Calculated properties

At the DFT-HSE06 level, tetragonal Sr2MgH2O2 (I4/mmm) shows a conventional cell volume of 206.2 Å³ and a number of atoms in the cell of 14.
At the optB86b-vdW level, tetragonal Ag2CdSnSe4 (I-42m) shows a conventional cell volume of 449.1 Å³ and a number of atoms in the cell of 16.
At the DFT-r2SCAN level, HfIrGa5 (P4/mmm) shows a conventional cell volume of 118.0 Å³ and a number of atoms in the cell of 7.
According to DFT-HSE06, Hg2SnGeP4 (I-4) has a conventional cell volume (16 atoms) of 381.3 Å³ and a volume per atom of 23.83 Å³.
According to r2SCAN+U, tetragonal Ba2YCu3O6 has a conventional cell volume of 176.3 Å³, a number of formula units Z of 1 and a volume per atom of 14.69 Å³.
At the r2SCAN+rVV10 level, La3NiCl3 (Pm-3m) shows a conventional cell volume of 199.5 Å³, a number of atoms in the cell of 7 and a volume per atom of 28.50 Å³.
At the HSE12s level, tetragonal LaCuP (I4_1md) shows a conventional cell volume of 242.4 Å³ and a number of atoms in the cell of 12.
According to DFT-r2SCAN, YMn3Ga2 (P6/mmm) has a conventional cell volume (Z = 1) of 105.8 Å³.